We ran r²SCAN+rVV10 on rhombohedral Ag3K2RbP2 (space group R-3m) and found that its hull distance is 0.0 meV per atom, its cohesive energy is 2.81 eV/atom and its density ρ is 4.35 g/cc.
We ran r²SCAN+rVV10 on tetragonal CdPbSrCl6 (space group P42nm) and found that its hull distance is 71 meV per atom, its cohesive energy is 3.45 eV/atom, its density ρ is 3.80 g/cc and its SOC-corrected formation energy is -1.835 eV/atom.
When tetragonal Nb4AmNaO12 (space group I4/mmm) is calculated with r2SCAN meta-GGA, the hull distance is 58 meV per atom, the cohesive energy is 6.41 eV/atom, the density ρ is 5.68 g/cc and the SOC-corrected formation energy is -2.906 eV/atom.
We ran r²SCAN+rVV10 on monoclinic Ga2CdCl8 (space group C2/m) and found that its hull distance is 9 meV per atom, its cohesive energy is 3.02 eV/atom and its density ρ is 3.04 g/cc.
When rhombohedral Ta6SnK2Br18 (space group R-3) is calculated with r²SCAN+rVV10, the hull distance is 0.0 meV per atom, the cohesive energy is 4.20 eV/atom, the density ρ is 6.13 g/cc and the SOC-corrected formation energy is -1.158 eV/atom.
When orthorhombic Hg3TlSb2Br3 (space group Pbcm) is calculated with r²SCAN+rVV10, the hull distance is 0.0 meV per atom, the cohesive energy is 2.08 eV/atom, the density ρ is 7.46 g/cc and the SOC-corrected formation energy is -0.441 eV/atom.
We ran r²SCAN+rVV10 on triclinic NbTlNa2Br8 (space group P-1) and found that its hull distance is 78 meV per atom, its cohesive energy is 3.13 eV/atom, its density ρ is 4.59 g/cc and its SOC-corrected formation energy is -1.181 eV/atom.
We ran r²SCAN+U on cubic MoNiSr2O6 and found that its hull distance is 6 meV per atom and its density ρ is 5.79 g/cc.
We ran r²SCAN+rVV10 on triclinic C13H24ClNO (space group P-1) and found that its hull distance is 109 meV per atom, its cohesive energy is 4.35 eV/atom and its density ρ is 1.24 g/cc.
When triclinic CNS3BrAsF6 (space group P-1) is calculated with r²SCAN+rVV10, the hull distance is 107 meV per atom, the cohesive energy is 3.63 eV/atom and the density ρ is 3.00 g/cc.
We ran r2SCAN meta-GGA on tetragonal Ga2CuNaSe4 (space group I-4) and found that its hull distance is 54 meV per atom, its cohesive energy is 3.34 eV/atom and its density ρ is 4.65 g/cc.
We ran r²SCAN+U on orthorhombic CrInNa2F8 (space group Cmmm) and found that its hull distance is 27 meV per atom and its density ρ is 3.78 g/cc.
When tetragonal BeZnF4 (space group I-4) is calculated with r2SCAN meta-GGA, the hull distance is 98 meV per atom, the cohesive energy is 4.41 eV/atom and the density ρ is 2.58 g/cc.
We ran r²SCAN+U on alpha-Co2P2O7 and found that its hull distance is 0.0 meV per atom and its density ρ is 3.98 g/cc.
We ran r²SCAN+U on tetragonal VNbO4 (space group I41/a) and found that its hull distance is 86 meV per atom and its density ρ is 5.69 g/cc.
We ran r2SCAN meta-GGA on triclinic Mo4WMg5Sr10O30 (space group P-1) and found that its hull distance is 0.0 meV per atom, its cohesive energy is 5.77 eV/atom, its density ρ is 5.52 g/cc and its SOC-corrected formation energy is -2.921 eV/atom.
We ran r²SCAN+rVV10 on tetragonal Sn2CdMgP4 (space group I-4) and found that its hull distance is 0.0 meV per atom, its cohesive energy is 3.32 eV/atom, its density ρ is 4.14 g/cc and its SOC-corrected formation energy is -0.283 eV/atom.
We ran r²SCAN+rVV10 on monoclinic ErK2SbTe4 (space group P2/m) (remark: 4f levels left out) and found that its hull distance is 2 meV per atom, its density ρ is 5.24 g/cc and its SOC-corrected formation energy is -1.109 eV/atom.
When tetragonal ZnMgSr6 (space group I4/mmm) is calculated with r2SCAN meta-GGA, the hull distance is 42 meV per atom, the cohesive energy is 1.77 eV/atom and the density ρ is 2.88 g/cc.
We ran r2SCAN meta-GGA on BaLa7Mg5Nb3O24 (space group Cm) and found that its hull distance is 19 meV per atom, its cohesive energy is 6.51 eV/atom and its density ρ is 6.18 g/cc.
We ran r²SCAN+rVV10 on rhombohedral SmHIBr (space group R3m) (remark: 4f levels left out) and found that its hull distance is 5 meV per atom, its density ρ is 5.86 g/cc and its SOC-corrected formation energy is -1.589 eV/atom.
When full-Heusler Fe2NbAl (space group Fm-3m) is calculated with r2SCAN meta-GGA, the hull distance is 18 meV per atom, the cohesive energy is 5.06 eV/atom and the density ρ is 7.58 g/cc.
When rhombohedral MnHgF6 (space group R-3) is calculated with r²SCAN+U, the hull distance is 0.0 meV per atom, the density ρ is 5.78 g/cc and the SOC-corrected formation energy is -2.198 eV/atom.
When rhombohedral PbFeZrP3O12 (space group R3c) is calculated with r²SCAN+U, the hull distance is 0.0 meV per atom, the density ρ is 4.17 g/cc and the SOC-corrected formation energy is -2.568 eV/atom.